Calculated properties

## Rb2BeVS4 [Fddd]
HSE06 results
computed minimum vertical gap between the valence and conduction bands: 1.84 eV

## Rb₂HgF₅ [C2/c, monoclinic]
r²SCAN results
single-crystal elastic constant C44: 15.6 GPa
single-crystal elastic constant C55: 7.1 GPa
single-crystal elastic constant C66: 6.5 GPa
single-crystal elastic constant C15: 3.3 GPa
single-crystal elastic constant C25: -4.3 GPa
single-crystal elastic constant C35: -4.7 GPa

## AsPO₄ [Cmcm, orthorhombic]
LDA results
remark: doubtful: it relaxed to a cell whose proportions differ from the given one's by over 8%
E_f: -2.02 eV/atom

## Cu₂As₂Se₅ [C2/m, monoclinic]
r2SCAN+rVV10 results
unscreened free-carrier plasma energy ħω_p: 1.98 eV
minimum unscreened ħω_p over polarizations: 0.95 eV
lowest plasmon energy: 18.46 eV
total solar absorptance of an opaque surface: 64 %
T_vis of a 10 nm film: 51 %
hyperbolic bandwidth: 0.40 eV

## tetragonal double perovskite Sr₂CdWO₆
r2SCAN shifted to the HSE06 gap results
optical absorption edge at 1 μm⁻¹ (direct transitions only): 4.82 eV
computed absorption edge offset above Eg: 0.18 eV
optical absorption edge at 10 μm⁻¹ (direct transitions only): 4.94 eV
α_direct at λ = 589 nm: 0.00 per μm
photovoltaic efficiency limit of a 0.5 μm film from direct optical transitions: 0.0 %

## TcRh₆Sn [P4/mmm, tetragonal]
r²SCAN results
average volume per atom: 14.4 Å³ per atom

## cassiterite (tin dioxide), Ga_Sn-Zn_Sn
HSE06 results
total magnetisation (charge state -2): 1 μ_B
total magnetisation (charge state -3): 0 μ_B

## HfNbZnC [P3̄m1, trigonal]
SevenNet-l3i5 (machine-learned potential) results
elastic modulus C44: 89.60 GPa
ν_VRH: 0.319
polycrystalline longitudinal elastic wave velocity vl: 5.061 km s⁻¹
transverse acoustic velocity vT in polycrystalline form: 2.612 km s⁻¹
θD^el: 348.1 K

## Y₃AlVS₇ [P6₃, hexagonal]
HSE06 results
computed energy gap: 2.43 eV

## HfRu on 3C-SiC(001)
r2SCAN with HSE06 band edges results
remark: this method failed its lab check
Schottky barrier height for electrons: 0.35 eV
Schottky barrier height for holes: 1.87 eV

## Sc₂NiIr₃Si₄ [P4̄m2, tetragonal]
r²SCAN results
real part of the dielectric constant at a wavelength of 633 nm: -5.2
absorptive part ε2 of the complex permittivity for 633 nm light: 13

## BaNi₃V₂O₈(OH)₂ [R3̄m, rhombohedral]
r2SCAN+U results
mean atoms-in-molecules (AIM) basin volume for Ba: 25.6 Å3
mean atoms-in-molecules (AIM) basin volume for Ni: 8.5 Å3
mean atoms-in-molecules (AIM) basin volume for V: 7.5 Å3
mean atoms-in-molecules (AIM) basin volume for O: 14.0 Å3
mean atoms-in-molecules (AIM) basin volume for H: 1.4 Å3

## silicon monotelluride [Cmc2₁, orthorhombic]
r2SCAN+rVV10 results
mass-specific isochoric heat capacity at 298 K: 0.285 J/g·K

## C₃₂H₁₆GeI₄N₈ [P1̄, triclinic]
r2SCAN+rVV10 results
electron occupation of the 4s subshell per germanium atom: 0.9
occupied Ge 4s band center relative to the valence band maximum: -10.73 eV
electron occupation of the 4p subshell per germanium atom: 1.5
occupied Ge 4p band center relative to the valence band maximum: -5.83 eV
electron occupation of the 2p subshell per carbon atom: 2.7
occupied C 2p band center relative to the valence band maximum: -5.47 eV

## La₃ScZn₄ [P4/mmm, tetragonal]
r²SCAN results
mean atoms-in-molecules (AIM) basin volume for La: 25.4 Å3
mean atoms-in-molecules (AIM) basin volume for Sc: 13.2 Å3
mean atoms-in-molecules (AIM) basin volume for Zn: 26.1 Å3

## Cu2Ga2TeSe3 [C2], at 300 K
r²SCAN results
frequency at 50% cumulative lattice thermal conductivity: 31 cm-1
frequency at 90% cumulative lattice thermal conductivity: 73 cm-1

## AuO [P2₁/c, monoclinic]
r2SCAN+rVV10 results
dNN(Au–O): 1.97 angstrom

## Pd₇Al₃ [C2/m, monoclinic]
r²SCAN results
imaginary dielectric function ε2 (interband only) at 0.5 eV: 86
imaginary dielectric function ε2 (interband only) at 0.75 eV: 48
imaginary dielectric function ε2 (interband only) at 1 eV: 40
imaginary dielectric function ε2 (interband only) at 1.25 eV: 35
imaginary dielectric function ε2 (interband only) at 1.5 eV: 29
imaginary dielectric function ε2 (interband only) at 2 eV: 20

## BeZnSiGeAs₄ [P1, triclinic]
GW (G0W0@r2SCAN) results
computed energy gap: 1.41 eV

## Pb₂PdCl₆ [P2₁/c, monoclinic]
r2SCAN+rVV10 results
E_f: -1.21 eV/atom

## Ba2ZnPb [Fm-3m]
SevenNet-0 (machine-learned potential) results
compression modulus: 20 GPa

## Ca₁₀(PO₄)₆Te [P3̄, trigonal]
r²SCAN results
B/G ratio: 2.04
longitudinal wave velocity: 6.57 km s⁻¹
transverse sound velocity: 3.58 km s⁻¹
Debye sound velocity vD: 3.99 km s⁻¹
T_Debye: 502 K
κph,min: 1.4 W/mK

## IrPtBi4 [P2/m]
r2SCAN+rVV10 results
E_f: -0.06 eV/atom

## MgScIr₄ [F4̄3m, cubic], under uniaxial strain of -1% in the [111] direction
PET-OMat-S (machine-learned potential) results
average volume per atom: 16.7 Å³ per atom